First-principles data

melt-quenched amorphous (Si0.9Zr0.1)O2; r2SCAN+rVV10 (remark: a learned potential made the glass; the cells have voids); minimum thermal conductivity at 300 K (Cahill-Pohl model) 0.99 W/mK; high-temperature minimum thermal conductivity (Cahill model) 1.1 W/mK; longitudinal elastic wave speed 5.51 km/s; transverse sound velocity 3.38 km/s
amorphous Hf91Te9 oxide; r2SCAN+rVV10 (remark: a learned potential made the glass); minimum thermal conductivity at 300 K (Cahill-Pohl model) 0.85 W/mK; high-temperature minimum thermal conductivity (Cahill model) 0.93 W/mK; longitudinal elastic wave speed 4.41 km/s; transverse sound velocity 2.36 km/s
amorphous As27Te73; r2SCAN+rVV10 (remark: a learned potential made the glass; its conductivities tend to be high); minimum thermal conductivity at 300 K (Cahill-Pohl model) 0.23 W/mK; high-temperature minimum thermal conductivity (Cahill model) 0.23 W/mK; longitudinal elastic wave speed 2.12 km/s; transverse sound velocity 1.12 km/s
melt-quenched amorphous Zn28.1Zr12.1Ga3O56.8; r2SCAN+rVV10 (remark: a learned potential made the glass); minimum thermal conductivity at 300 K (Cahill-Pohl model) 1.0 W/mK; high-temperature minimum thermal conductivity (Cahill model) 1.2 W/mK; longitudinal elastic wave speed 5.53 km/s; transverse sound velocity 2.70 km/s
melt-quenched amorphous Ta23.5La7O69.4; r2SCAN+rVV10 (remark: a learned potential made the glass); minimum thermal conductivity at 300 K (Cahill-Pohl model) 0.72 W/mK; high-temperature minimum thermal conductivity (Cahill model) 0.77 W/mK; longitudinal elastic wave speed 3.96 km/s; transverse sound velocity 2.10 km/s
melt-quenched amorphous germanium-selenium-sulfur (31 at.% Ge, 57 at.% Se and 12 at.% S); r2SCAN+rVV10 (remark: a learned potential made the glass; its conductivities tend to be high); minimum thermal conductivity at 300 K (Cahill-Pohl model) 0.27 W/mK; high-temperature minimum thermal conductivity (Cahill model) 0.28 W/mK; longitudinal elastic wave speed 2.31 km/s; transverse sound velocity 1.27 km/s
melt-quenched amorphous Hf17.6W11.8O70.6; r2SCAN+rVV10 (remark: a learned potential made the glass; the cells have voids); minimum thermal conductivity at 300 K (Cahill-Pohl model) 0.69 W/mK; high-temperature minimum thermal conductivity (Cahill model) 0.73 W/mK; longitudinal elastic wave speed 3.68 km/s; transverse sound velocity 2.05 km/s
melt-quenched amorphous Si0.585N0.415:H (35 at.% H, density 2.098 g/cm³); r2SCAN+rVV10 (remark: a learned potential made the glass); minimum thermal conductivity at 300 K (Cahill-Pohl model) 1.3 W/mK; high-temperature minimum thermal conductivity (Cahill model) 1.6 W/mK; longitudinal elastic wave speed 7.01 km/s; transverse sound velocity 4.11 km/s
melt-quenched amorphous germanium-selenium (18 at.% Ge and 82 at.% Se); r2SCAN+rVV10 (remark: a learned potential made the glass; its conductivities tend to be high); minimum thermal conductivity at 300 K (Cahill-Pohl model) 0.24 W/mK; high-temperature minimum thermal conductivity (Cahill model) 0.24 W/mK; longitudinal elastic wave speed 2.06 km/s; transverse sound velocity 1.11 km/s
amorphous As48Sb14Se38; r2SCAN+rVV10 (remark: a learned potential made the glass; its conductivities tend to be high); minimum thermal conductivity at 300 K (Cahill-Pohl model) 0.28 W/mK; high-temperature minimum thermal conductivity (Cahill model) 0.28 W/mK; longitudinal elastic wave speed 2.29 km/s; transverse sound velocity 1.23 km/s
melt-quenched amorphous ZTO (Sn:Zn = 61:39); r2SCAN+rVV10 (remark: a learned potential made the glass); minimum thermal conductivity at 300 K (Cahill-Pohl model) 0.97 W/mK; high-temperature minimum thermal conductivity (Cahill model) 1.1 W/mK; longitudinal elastic wave speed 5.29 km/s; transverse sound velocity 2.65 km/s
melt-quenched amorphous Si19.9Ge10.1Ca4.9O65; r2SCAN+rVV10 (remark: a learned potential made the glass); minimum thermal conductivity at 300 K (Cahill-Pohl model) 0.90 W/mK; high-temperature minimum thermal conductivity (Cahill model) 1.0 W/mK; longitudinal elastic wave speed 4.97 km/s; transverse sound velocity 2.84 km/s